First-principles data

crystal & symmetry & method & result \\
\hline
PtAuNi$_{2}$Si$_{4}$ & Pm & SevenNet-0 (machine-learned potential) & cell volume (Z = 1) 114.1 Å³ \\
double perovskite Ca$_{2}$AlNbO$_{6}$ & - & HSE06+D3 & cell volume 214.8 Å³; number of formula units Z 2 \\
Ca$_{3}$Al$_{2}$As$_{4}$ & C2/c & PET-OMat-S (machine-learned potential) & cell volume 886.8 Å³; number of formula units Z 4 \\
CsMoSe2 & Immm & r2SCAN & cell volume (16 atoms) 542.4 Å³ \\